DFT results

Within r²SCAN, a (0001)-oriented surface of rhombohedral Al₇Ag₂Ca₂Sr (space group No. 166) (terminated by half a layer of Al over Ca) is found to have a scalar surface stress ½ Tr f (positive if tensile) of 1.5 N/m.
A (100)-oriented surface of orthorhombic LaPS (space group No. 62) (terminated by P over LaS) was studied in r²SCAN, where its scalar surface stress ½ Tr f (positive if tensile) equals 0.6 N/m.